Simulation summary

Within r2SCAN+rVV10, Mo₂Se₃S in P3m1, No. 156 is found to have a % change in a per 1% change in cell volume of 0.13 and a percentage lattice strain Δc/c at 1% volume dilatation of 0.75.

Within r2SCAN+rVV10, BaTe₂ in I4/mcm, No. 140 is found to have a % change in a per 1% change in cell volume of 0.29 and a percentage lattice strain Δc/c at 1% volume dilatation of 0.42.

TiRhAs in Pnma was studied in r2SCAN, where its % change in a per 1% change in cell volume equals 0.42, its percentage b-axis strain at 1% volumetric strain equals 0.33 and its percentage lattice strain Δc/c at 1% volume dilatation equals 0.26.

Within r2SCAN, HfGe₂O₆ in C2/c, No. 15 is found to have a % change in a per 1% change in cell volume of 0.38, a percentage b-axis strain at 1% volumetric strain of 0.26 and a percentage lattice strain Δc/c at 1% volume dilatation of 0.35.

Within r2SCAN+rVV10, Si₂Se in Cmcm, No. 63 is found to have a % change in a per 1% change in cell volume of 0.17, a percentage b-axis strain at 1% volumetric strain of 0.75 and a percentage lattice strain Δc/c at 1% volume dilatation of 0.08.

WSi₂O₆ in C2/c, No. 15 was studied in r2SCAN+U, where its % change in a per 1% change in cell volume equals 0.34, its percentage b-axis strain at 1% volumetric strain equals 0.33 and its percentage lattice strain Δc/c at 1% volume dilatation equals 0.28.

Within r2SCAN, Pb2ZrTiO6 in I4mm is found to have a % change in a per 1% change in cell volume of 0.08 and a percentage lattice strain Δc/c at 1% volume dilatation of 0.85.

Within r2SCAN, TaPd2 in Immm is found to have a % change in a per 1% change in cell volume of 0.50, a percentage b-axis strain at 1% volumetric strain of 0.13 and a percentage lattice strain Δc/c at 1% volume dilatation of 0.37.

Sr6Bi3O2 in I4/mmm was studied in r2SCAN+rVV10, where its % change in a per 1% change in cell volume equals 0.33 and its percentage lattice strain Δc/c at 1% volume dilatation equals 0.33.

Within r2SCAN, La₂NTeF in I4̄m2, No. 119 is found to have a % change in a per 1% change in cell volume of 0.28 and a percentage lattice strain Δc/c at 1% volume dilatation of 0.45.

Within r2SCAN+rVV10, 1T-ZrSe2 in P-3m1 is found to have a % change in a per 1% change in cell volume of 0.15 and a percentage lattice strain Δc/c at 1% volume dilatation of 0.69.

Within r2SCAN, Co₂YSi₂ in I4/mmm, No. 139 is found to have a % change in a per 1% change in cell volume of 0.31 and a percentage lattice strain Δc/c at 1% volume dilatation of 0.39.